Computed values

According to r2SCAN+rVV10, hexagonal Cs6AlS4 (cesium aluminum sulfide) in P63mc has a mean Bader charge (Cs) of 0.70 e, a mean Bader charge (Al) of 2.31 e and a mean Bader charge (S) of -1.56 e.
At the r2SCAN+rVV10 level, C12H18BBrN3P in P-1 shows a mean Bader charge (C) of -0.06 e, a mean Bader charge (H) of -0.05 e, a mean Bader charge (B) of 1.72 e, a mean Bader charge (P) of 1.69 e, a mean Bader charge (N) of -0.54 e and a mean Bader charge (Br) of -0.09 e.
At the DFT-r2SCAN level, Sr2LuSbO6 in R-3 shows a mean Bader charge (Sr) of 1.63 e, a mean Bader charge (Lu) of 2.19 e, a mean Bader charge (Sb) of 3.07 e and a mean Bader charge (O) of -1.42 e.
According to DFT-r2SCAN, orthorhombic Ca3Ag11 intermetallic in Immm has a mean Bader charge (Ca) of 1.44 e and a mean Bader charge (Ag) of -0.39 e.
According to DFT-r2SCAN, monoclinic BaSn(OH)6 in P21/c has a mean Bader charge (Ba) of 1.68 e, a mean Bader charge (Sn) of 2.59 e, a mean Bader charge (O) of -1.30 e and a mean Bader charge (H) of 0.59 e.
At the DFT-r2SCAN level, LaBiScO2 in Cmcm shows a mean Bader charge (La) of 1.94 e, a mean Bader charge (Bi) of -1.16 e, a mean Bader charge (Sc) of 1.97 e and a mean Bader charge (O) of -1.37 e.
At the DFT-r2SCAN level, tetragonal TaMn5Al4 intermetallic in P4/mmm shows a mean Bader charge (Ta) of 0.18 e, a mean Bader charge (Mn) of -0.37 e and a mean Bader charge (Al) of 0.42 e.
At the DFT-r2SCAN level, Na5InO4 in Pmmn shows a mean Bader charge (Na) of 0.85 e, a mean Bader charge (In) of 1.64 e and a mean Bader charge (O) of -1.47 e.
At the DFT-r2SCAN level, tetragonal SrPd3As (strontium palladium arsenide) in P4/nmm shows a mean Bader charge (Sr) of 1.44 e, a mean Bader charge (Pd) of -0.38 e and a mean Bader charge (As) of -0.31 e.
At the DFT-r2SCAN level, triclinic Li4ZrNbTe2O12 in P1 shows a mean Bader charge (Li) of 0.90 e, a mean Bader charge (Zr) of 2.70 e, a mean Bader charge (Nb) of 2.82 e, a mean Bader charge (Te) of 3.24 e and a mean Bader charge (O) of -1.30 e.
At the DFT-r2SCAN level, La5Fe3In2 in I213 shows a mean Bader charge (La) of 0.97 e, a mean Bader charge (Fe) of -1.02 e and a mean Bader charge (In) of -0.89 e.
According to DFT-r2SCAN, orthorhombic NbFe4B2 (niobium iron boride) in Cmmm has a mean Bader charge (Nb) of 1.44 e, a mean Bader charge (Fe) of 0.09 e and a mean Bader charge (B) of -0.90 e.
According to r2SCAN+U, rhombohedral CaFe3(CO3)4 in R3 has a mean Bader charge (Ca) of 1.67 e, a mean Bader charge (Fe) of 1.56 e, a mean Bader charge (C) of 2.38 e and a mean Bader charge (O) of -1.32 e.
According to DFT-r2SCAN, monoclinic AgAu3Al2 intermetallic in C2/m has a mean Bader charge (Ag) of 0.01 e, a mean Bader charge (Au) of -1.21 e and a mean Bader charge (Al) of 1.81 e.
According to DFT-r2SCAN, monoclinic Ag2In4Ga intermetallic in C2/m has a mean Bader charge (Ag) of -0.36 e, a mean Bader charge (In) of 0.23 e and a mean Bader charge (Ga) of -0.21 e.
According to r2SCAN+U, monoclinic K2MoCl2F4 in C2/m has a mean Bader charge (K) of 0.91 e, a mean Bader charge (Mo) of 2.45 e, a mean Bader charge (Cl) of -0.69 e and a mean Bader charge (F) of -0.72 e.